With HISS, we obtain for the (100) surface of Co2B (I4/mcm) (4.9 Å film) (remark: doubtful) a work function of 3.58 eV.
With r2SCAN meta-GGA, we obtain for the (21-30) surface of ZrTi3 (P63/mmc) a work function of 3.42 eV.
Calculations on the (10-10) surface of Ti5TaOs4 (R-3m) with r2SCAN meta-GGA yield a work function of 3.86 eV.
Calculations on the (101̄1) face of hexagonal MnAl₂Si (P6₃/mmc) (top layer AlSi, then Mn) with r2SCAN meta-GGA yield a work function of 4.32 eV.
Calculations on the (113) surface of HfZn2Al (P4/mmm) with r2SCAN meta-GGA yield a work function of 4.03 eV.
With r2SCAN meta-GGA, we obtain for the (111) face of Heusler Ni₂MnSn (Fm3̄m) (top layer Ni, then Sn) a work function of 4.31 eV.
With HSE06 hybrid DFT, we obtain for the (100) face of tetragonal Zr₂Co₂Sn (P4/mbm) (d_slab = 3.5 Å) a work function of 3.43 eV.
Calculations on the (100) face of orthorhombic TiV₂Mn (Immm) (d_slab = 8.8 Å) with DFT-LDA yield a work function of 3.69 eV.
Calculations on the (0001) face of rhombohedral Ta₂Mo₃ (R3̄m) (d_slab = 9.3 Å) with HSE12s yield a work function of 3.75 eV.
With r2SCAN meta-GGA, we obtain for the (101̄2) face of niccolite (NiAs) (nonmagnetic calculation) a work function of 5.05 eV.
With r2SCAN meta-GGA, we obtain for the (110) surface of MnAlGe (Fdd2) a work function of 4.28 eV.
When Sc (phase not stated) is measured, the work function is 3.5 eV (polycrystal, preferred literature value). Calculations on the (100) face of fcc Sc with r2SCAN meta-GGA yield a work function of 2.83 eV.
With DFT-LDA, we obtain for the (001) face of tetragonal ordered Zr₀.₅Ti₀.₅N (I4₁/amd) (d_slab = 8.8 Å) a work function of 2.71 eV.
With DFT (PBEsol), we obtain for a slab model of the (101) surface of CrAl₄ (approximately 12 Å in thickness, {215}-oriented in the parent tetragonal frame, gold in place of the outermost aluminum) a work function of 4.61 eV.
Calculations on the (110) face of tetragonal Mo₄Cr₅ (I4/mmm) (d_slab = 12.6 Å) with r2SCAN meta-GGA yield a work function of 4.69 eV.
With r2SCAN+rVV10, we obtain for the (101̄4) face of rhombohedral Sc₂PTe (R3̄m) a work function of 3.58 eV.